{"compound": "Ga4Al4P7As", "space_group": "P3m1, #156", "method": "DFT-PBEsol", "cell volume (16 atoms) [Å³]": 329.3}
{"compound": "VSeTe", "space_group": "P-3m1, #164", "method": "rev-vdW-DF2", "cell volume (6 atoms) [Å³]": 136.5}
{"compound": "SrCaBi2O6", "space_group": "R3, #146", "method": "DFT-HSE06", "cell volume (hexagonal axes) [Å³]": 458.7, "number of formula units Z": 3, "volume per atom [Å³]": 15.29}
{"compound": "Co2Zr2TaN5", "space_group": "P-1", "method": "DFT-r2SCAN", "cell volume (Z = 2) [Å³]": 216.0}
{"compound": "YPtSb", "space_group": "F-43m, #216", "method": "SCAN", "cell volume [Å³]": 279.6, "number of atoms in the cell": 12}
{"compound": "BeB2C2", "space_group": "Pmmn, #59", "method": "DFT-PBE", "cell volume (Z = 4) [Å³]": 156.6}
{"compound": "VFe2C", "space_group": "Pna21", "method": "DFT-PBEsol", "cell volume (Z = 4) [Å³]": 148.1}
{"compound": "Ca2Pd2Cd", "space_group": "Immm", "method": "DFT-PBEsol", "cell volume [Å³]": 220.1, "number of atoms in the cell": 10, "volume per atom [Å³]": 22.01}
{"compound": "Ta2WMo3", "space_group": "P-3m1, #164", "method": "DFT-r2SCAN", "cell volume [Å³]": 97.92, "number of formula units Z": 1}
{"compound": "MgCd2ZnTe4", "space_group": "I-4, #82", "method": "HSEsol", "cell volume (16 atoms) [Å³]": 514.7}
{"compound": "W4Mo3", "space_group": "R-3m", "method": "r2SCAN+rVV10", "cell volume (hexagonal axes) [Å³]": 329.3, "number of formula units Z": 3, "volume per atom [Å³]": 15.68}
{"compound": "HfIrAl", "space_group": "Pnma", "method": "DFT-r2SCAN", "cell volume (12 atoms) [Å³]": 204.2}
{"compound": "PtNi2Cd4", "space_group": "R-3m", "method": "SevenNet-l3i5 (machine-learned potential)", "cell volume (hexagonal axes) [Å³]": 408.9, "number of formula units Z": 3}
{"compound": "C8H8Cl2Pt", "space_group": "P21/c", "method": "r2SCAN+rVV10", "cell volume (Z = 4) [Å³]": 826.9}
{"compound": "alpha-Tl2Te2O5", "method": "r2SCAN+rVV10", "cell volume (36 atoms) [Å³]": 644.8, "volume per atom [Å³]": 17.91}
{"compound": "rock-salt TiC", "space_group": "Fm-3m, #225", "method": "DFT-PBEsol", "cell volume (Z = 4) [Å³]": 79.39}
{"compound": "Na5Sr2Bi3", "space_group": "I4/mmm, #139", "method": "PET-OMat-S (machine-learned potential)", "cell volume (Z = 2) [Å³]": 726.8}
{"compound": "Ni2CuAuSe8", "space_group": "C2/m", "method": "DFT-PBEsol", "cell volume [Å³]": 452.6, "number of atoms in the cell": 24}
{"compound": "HfNiGa", "space_group": "I4mm, #107", "method": "optPBE-vdW", "cell volume [Å³]": 93.87, "number of formula units Z": 2}
{"compound": "CrFe2Al", "space_group": "Fm-3m, #225", "method": "DFT (LDA)", "remark": "doubtful", "cell volume [Å³]": 170.3, "number of formula units Z": 4, "volume per atom [Å³]": 10.64}
{"compound": "Li2BeSnSe4", "space_group": "I-4", "method": "MACE-MPA-0 (machine-learned potential)", "cell volume (Z = 2) [Å³]": 376.0}
{"compound": "K3NaH4", "space_group": "Pm-3m", "method": "DFT (LDA)", "cell volume [Å³]": 150.4, "number of formula units Z": 1, "volume per atom [Å³]": 18.80}
{"compound": "ZrNBr", "space_group": "R-3m", "method": "HSE06+D3(BJ)", "cell volume (hexagonal axes, Z = 6) [Å³]": 322.6}
{"compound": "RbAu", "space_group": "Fm-3m, #225", "method": "SevenNet-0 (machine-learned potential)", "cell volume (Z = 4) [Å³]": 377.7}